DFT results

crystal & symmetry & method & result \\
\hline
tetragonal ZrTiCo & P4/nmm, no. 129 & r2SCAN meta-GGA & product of resistivity and electron mean free path along the least favourable axis 14.2 ×10⁻¹⁶ Ω m² \\
tetragonal Ca5Ag4Sn & P4/mmm, no. 123 & r2SCAN meta-GGA & product of resistivity and electron mean free path along the least favourable axis 28.1 ×10⁻¹⁶ Ω m² \\
tetragonal Hf4Co3Ru & I4/mmm, no. 139 & r2SCAN meta-GGA & product of resistivity and electron mean free path along the least favourable axis 18.0 ×10⁻¹⁶ Ω m²; current spin polarization 49 % \\
tetragonal Ca2Zn4AlSi3 & P-4m2, no. 115 & r2SCAN meta-GGA & product of resistivity and electron mean free path along the least favourable axis 103 ×10⁻¹⁶ Ω m² \\
tetragonal Sc2CrAlC & P4/mmm, no. 123 & r2SCAN meta-GGA & product of resistivity and electron mean free path along the least favourable axis 44.2 ×10⁻¹⁶ Ω m² \\
FeRuRh3 & P21/m & r2SCAN meta-GGA & product of resistivity and electron mean free path along the least favourable axis 17.2 ×10⁻¹⁶ Ω m² \\
Ca3Rh2Cu & P4/mmm & r2SCAN meta-GGA & product of resistivity and electron mean free path along the least favourable axis 22.2 ×10⁻¹⁶ Ω m² \\
rhombohedral Sc4Au3Al & R-3m, no. 166 & r2SCAN meta-GGA & product of resistivity and electron mean free path along the least favourable axis 26.2 ×10⁻¹⁶ Ω m² \\
orthorhombic Ba2RuN3 & Cmce, no. 64 & r2SCAN meta-GGA & product of resistivity and electron mean free path along the least favourable axis 91.7 ×10⁻¹⁶ Ω m²; current spin polarization 1 % \\
tetragonal La2Ir4ZnSi3 & P-4m2, no. 115 & r2SCAN meta-GGA & product of resistivity and electron mean free path along the least favourable axis 21.6 ×10⁻¹⁶ Ω m² \\
orthorhombic In & Fddd, no. 70 & r2SCAN meta-GGA & product of resistivity and electron mean free path along the least favourable axis 8.35 ×10⁻¹⁶ Ω m² \\
rhombohedral La3YRh8 & R3m, no. 160 & r2SCAN meta-GGA & product of resistivity and electron mean free path along the least favourable axis 20.9 ×10⁻¹⁶ Ω m² \\
tetragonal Y3Ir2Au & P4/mmm, no. 123 & r2SCAN meta-GGA & product of resistivity and electron mean free path along the least favourable axis 15.7 ×10⁻¹⁶ Ω m² \\
monoclinic CuAgSn4 & C2/c, no. 15 & r2SCAN meta-GGA & product of resistivity and electron mean free path along the least favourable axis 24.9 ×10⁻¹⁶ Ω m² \\
Sc6GeAs5 & C2/m & r2SCAN meta-GGA & product of resistivity and electron mean free path along the least favourable axis 33.4 ×10⁻¹⁶ Ω m² \\
Ba3Pd3Pt & C2/m & r2SCAN meta-GGA & product of resistivity and electron mean free path along the least favourable axis 69.3 ×10⁻¹⁶ Ω m² \\
monoclinic LaAg3Sn2 & C2/m, no. 12 & r2SCAN meta-GGA & product of resistivity and electron mean free path along the least favourable axis 43.4 ×10⁻¹⁶ Ω m² \\
tetragonal La2MgPd4Al3 & P-4m2, no. 115 & r2SCAN meta-GGA & product of resistivity and electron mean free path along the least favourable axis 29.7 ×10⁻¹⁶ Ω m² \\
monoclinic Zr2Ni3Zn9 & C2/c, no. 15 & r2SCAN meta-GGA & product of resistivity and electron mean free path along the least favourable axis 30.3 ×10⁻¹⁶ Ω m² \\
Cu6AlGe & Pmm2 & r2SCAN meta-GGA & product of resistivity and electron mean free path along the least favourable axis 10.9 ×10⁻¹⁶ Ω m² \\
rhombohedral PtAu & R-3m, no. 166 & r2SCAN meta-GGA & product of resistivity and electron mean free path along the least favourable axis 12.1 ×10⁻¹⁶ Ω m² \\
Y2Co3NiP4 & P-4m2 & r2SCAN meta-GGA & product of resistivity and electron mean free path along the least favourable axis 62.8 ×10⁻¹⁶ Ω m² \\
CuAgAuZn3 & P21/m & r2SCAN meta-GGA & product of resistivity and electron mean free path along the least favourable axis 10.0 ×10⁻¹⁶ Ω m² \\
orthorhombic Mg2Rh5Si3 & Cmc21, no. 36 & r2SCAN meta-GGA & product of resistivity and electron mean free path along the least favourable axis 33.3 ×10⁻¹⁶ Ω m² \\